DFT results

According to r2SCAN meta-GGA, AlGa2ZnBa in I-4m2 has a unit cell volume of 221.2 Å³ and a number of formula units Z of 2. According to rev-vdW-DF2, GaBN2 in P-6m2 has a unit cell volume of 50.98 Å³, a number of formula units Z of 1 and a volume per atom of 12.75 Å³.